Computed values

Task: estimate the HSE12s result for MnIrCoGe (space group F-43m).
Answer: magnetic moment 5.59 μB per formula unit

Q: What does hybrid DFT (HSE06) give for SrGe(AsO4)2 (space group C2/m)?
A: The magnetic moment is 0.00 μB per formula unit.

Task: estimate the r2SCAN+rVV10 result for mercury tin selenide (HgSnSe) (space group Cmme).
Answer: magnetic moment 0.00 μB per formula unit

Task: estimate the HSEsol result for Fe4PdPt3 intermetallic (space group I4/mmm) (remark: another spin order may be lower).
Answer: magnetic moment 14.77 μB per formula unit

Task: estimate the r2SCAN+rVV10 result for LaZnSbTe (space group P-3m1).
Answer: magnetic moment 0.00 μB per formula unit

Task: estimate the r2SCAN+rVV10 result for Na2Sr3LaCuZn4Si5 (space group R3m).
Answer: magnetic moment 0.00 μB per formula unit

Task: estimate the optB86b-vdW result for CuSbSe (space group Pnma).
Answer: magnetic moment 0.00 μB per formula unit

Q: What does DFT (r2SCAN) give for cesium calcium bromide (Cs3Ca2Br7) (space group I4/mmm)?
A: The magnetic moment is 0.00 μB per formula unit.

Task: estimate the DFT-PBE result for zirconium chromium silicide (Zr9Cr4Si) (space group P63/mmc).
Answer: magnetic moment 0.00 μB per formula unit

Task: estimate the DFT (r2SCAN) result for zinc molybdenum nitride (Zn4MoN4) (space group P-43m).
Answer: magnetic moment 0.00 μB per formula unit

Task: estimate the DFT (r2SCAN) result for strontium rhodium hafnium oxide (Sr2RhHfO6) (space group P21/c).
Answer: magnetic moment 1.0 μB per formula unit

Task: estimate the DFT (r2SCAN) result for MgNb2Al4 intermetallic (space group I4/mmm).
Answer: magnetic moment 0.00 μB per formula unit

Q: What does optB88-vdW give for Hf4VS6Se4 (space group P3m1) (remark: another spin order may be lower)?
A: The magnetic moment is 1.03 μB per formula unit.

Q: What does DFT (LDA) give for manganese indium gallium carbide (Mn6InGaC2) (space group Fm-3m) (remark: another spin order may be lower)?
A: The magnetic moment is 12.12 μB per formula unit.

Task: estimate the DFT (r2SCAN) result for LiMnPtSn intermetallic (space group F-43m).
Answer: magnetic moment 4.11 μB per formula unit

Q: What does r2SCAN+U give for manganese titanium oxide (Mn2Ti3O8) (space group C2/m)?
A: The magnetic moment is 0.00 μB per formula unit.

Task: estimate the r2SCAN+rVV10 result for Rb2TlAs2Cl9 (space group P-3m1).
Answer: magnetic moment 0.00 μB per formula unit

Task: estimate the DFT-PBEsol result for TaNbCo10 (space group C2/m) (remark: another spin order may be lower).
Answer: magnetic moment 9.34 μB per formula unit

Q: What does DFT (r2SCAN) give for vanadium titanium oxide (VTiO4) (space group Cmmm)?
A: The magnetic moment is 1.00 μB per formula unit.

Q: What does BEEF-vdW give for Fe3Pd4Co intermetallic (space group I4/mmm) (remark: another spin order may be lower)?
A: The magnetic moment is 11.99 μB per formula unit.

Q: What does r2SCAN+D4 give for Nb2AsS10 (space group P21212)?
A: The magnetic moment is 0.00 μB per formula unit.

Q: What does optB88-vdW give for Fe2TiO4 (space group Imma)?
A: The magnetic moment is 0.15 μB per formula unit.

Task: estimate the DFT (r2SCAN) result for HfNb7B8S8 (space group P3m1).
Answer: magnetic moment 0.00 μB per formula unit

Task: estimate the PBE+U result for AgTi2MnF10 (space group Fddd) (remark: another spin order may be lower).
Answer: magnetic moment 4.00 μB per formula unit